Simulation summary

Calculations on TaFeB [P-62m] with r2SCAN yield an E_hull of 32 meV atom⁻¹, a cohesive energy (E_coh) of 6.84 eV atom⁻¹, a density of states at the Fermi level of 0.39 per eV per atom, a γ_band of 2.76 mJ/(mol K²), a crystallographic density D_x of 12.49 g/cc and a formation energy per atom including spin-orbit coupling of -0.567 eV atom⁻¹.
With r2SCAN, we obtain for LaMgGa3 [I-4m2] an E_hull of 5 meV atom⁻¹, a cohesive energy (E_coh) of 3.40 eV atom⁻¹, a density of states at the Fermi level of 0.46 per eV per atom, a γ_band of 5.40 mJ/(mol K²) and a crystallographic density D_x of 5.84 g/cc.
Calculations on Ni8Pd [I4/mmm] with r2SCAN yield an E_hull of 23 meV atom⁻¹, a cohesive energy (E_coh) of 4.57 eV atom⁻¹, a density of states at the Fermi level of 1.18 per eV per atom, a γ_band of 25.11 mJ/(mol K²) and a crystallographic density D_x of 9.61 g/cc.
Calculations on SrCuGaAl [R3m, rhombohedral] with r2SCAN yield an E_hull of 92 meV atom⁻¹, a cohesive energy (E_coh) of 3.37 eV atom⁻¹, a density of states at the Fermi level of 0.38 per eV per atom, a γ_band of 3.60 mJ/(mol K²) and a crystallographic density D_x of 4.63 g/cc.